r2SCAN gives tetragonal La2PdPt3P4 (P-4m2, tetragonal) an interband ε2 (0.5 eV) of 35, an interband ε2 (0.75 eV) of 31, an interband ε2 (1 eV) of 29, an interband ε2 (1.25 eV) of 22, an interband ε2 (1.5 eV) of 15 and an interband ε2 (2 eV) of 14.
r2SCAN gives monoclinic Mg8In2Sn (C2/m, monoclinic) an interband ε2 (0.5 eV) of 131, an interband ε2 (0.75 eV) of 80, an interband ε2 (1 eV) of 57, an interband ε2 (1.25 eV) of 43, an interband ε2 (1.5 eV) of 33 and an interband ε2 (2 eV) of 20.
r2SCAN predicts that CaAu4Zn2Al (R-3m) has an interband ε2 (3 eV) of 8.1 and an interband ε2 (5 eV) of 4.2.
r2SCAN gives monoclinic Pd6CuGa5 (P2/m, monoclinic) an interband ε2 (0.5 eV) of 58, an interband ε2 (0.75 eV) of 19, an interband ε2 (1 eV) of 7.7, an interband ε2 (1.25 eV) of 4.4, an interband ε2 (1.5 eV) of 3.8 and an interband ε2 (2 eV) of 5.5.
r2SCAN predicts that FeNi (I41/amd) has an interband ε2 (0.5 eV) of 34, an interband ε2 (0.75 eV) of 34, an interband ε2 (1 eV) of 23, an interband ε2 (1.25 eV) of 19, an interband ε2 (1.5 eV) of 22 and an interband ε2 (2 eV) of 30.
r2SCAN predicts that orthorhombic BaY4S6 (Cmcm, orthorhombic) has an interband ε2 (3 eV) of 1.7 and an interband ε2 (5 eV) of 6.3.
r2SCAN predicts that Heusler Ni2TiIn has an interband ε2 (3 eV) of 25 and an interband ε2 (5 eV) of 6.5.
r²SCAN+rVV10 predicts that Y2C (P-3m1) has an interband ε2 (0.5 eV) of 27, an interband ε2 (0.75 eV) of 19, an interband ε2 (1 eV) of 11, an interband ε2 (1.25 eV) of 11, an interband ε2 (1.5 eV) of 11 and an interband ε2 (2 eV) of 6.5.
r2SCAN gives cubic Ca12MgAg6 (Im-3, cubic) an interband ε2 (3 eV) of 2.8 and an interband ε2 (5 eV) of 2.7.
r2SCAN gives tetragonal ThFe4Al8 (I4/mmm, tetragonal) an interband ε2 (0.5 eV) of 47, an interband ε2 (0.75 eV) of 41, an interband ε2 (1 eV) of 44, an interband ε2 (1.25 eV) of 42, an interband ε2 (1.5 eV) of 32 and an interband ε2 (2 eV) of 25.
r2SCAN gives orthorhombic La2Rh4Sb3 (Cmce, orthorhombic) an interband ε2 (3 eV) of 14 and an interband ε2 (5 eV) of 11.
r2SCAN gives CrRh4Ir (Cmmm) an interband ε2 (0.5 eV) of 137, an interband ε2 (0.75 eV) of 83, an interband ε2 (1 eV) of 63, an interband ε2 (1.25 eV) of 56, an interband ε2 (1.5 eV) of 54 and an interband ε2 (2 eV) of 40.